Crystal & Symmetry & Theory & Result \\
\hline
orthorhombic Ag$_{5}$PS$_{4}$Cl$_{2}$ & Amm2 & DFT (PBE) & conventional cell volume 532.8 Å³; number of atoms in the cell 24; volume per atom 22.20 Å³ \\
monoclinic ordered ZrNb$_{2}$MoSi$_{1.5}$Ge$_{0.5}$ & C2 & PET-OMAD-S (machine-learned potential) & conventional cell volume 393.1 Å³; number of atoms in the cell 24 \\
orthorhombic UAu$_{2}$Al & Pnma & DFT (PBE) & conventional cell volume (Z = 4) 329.3 Å³ \\
NaZr2AsTe2 & R-3m & PET-OMat-S (machine-learned potential) & conventional cell volume (hexagonal axes, Z = 3) 459.9 Å³ \\
hexagonal InTe & P6$_{3}$/mmc & PET-MAD-S 1.6 (machine-learned potential) & conventional cell volume (4 atoms) 145.7 Å³; volume per atom 36.43 Å³ \\
trigonal NbW$_{3}$S$_{4}$Se$_{4}$ & P3m1 & PBE+D3(BJ) & conventional cell volume (Z = 1) 226.5 Å³; volume per atom 18.88 Å³ \\
Ir10NiPd & I4/mmm & PET-OMat-S (machine-learned potential) & conventional cell volume 343.3 Å³; number of atoms in the cell 24 \\
orthorhombic Pb$_{2}$TiHfO$_{6}$ & Pmm2 & MACE-MPA-0 (machine-learned potential) & conventional cell volume 139.7 Å³; number of formula units Z 1; volume per atom 13.97 Å³ \\
monoclinic InAl$_{3}$O$_{6}$ & Pm & DFT (PBEsol) & conventional cell volume 145.1 Å³; number of formula units Z 1 \\
RbCdSb & Pnma & HSEsol & conventional cell volume 367.3 Å³; number of atoms in the cell 12 \\
monoclinic BaCaS$_{2}$ & C2/m & DFT (r2SCAN) & conventional cell volume 455.5 Å³; number of formula units Z 4; volume per atom 28.47 Å³ \\
trigonal CuIn$_{2}$SnBi & P3m1 & DFT (PBEsol) & conventional cell volume (5 atoms) 125.1 Å³ \\
NaYTiO4 & P-421m & DFT (r2SCAN) & conventional cell volume 349.4 Å³; number of atoms in the cell 28; volume per atom 12.48 Å³ \\
tetragonal Zr$_{5}$Cu$_{2}$Al & I4/mmm & DFT (r2SCAN) & conventional cell volume 304.8 Å³; number of atoms in the cell 16; volume per atom 19.05 Å³ \\
tetragonal TlAcW$_{2}$O$_{8}$ & I$\bar{4}$ & DFT (r2SCAN) & conventional cell volume 388.1 Å³; number of atoms in the cell 24; volume per atom 16.17 Å³ \\
La2NiCu3Si4 & P-4m2 & DFT (r2SCAN) & conventional cell volume (Z = 1) 168.2 Å³ \\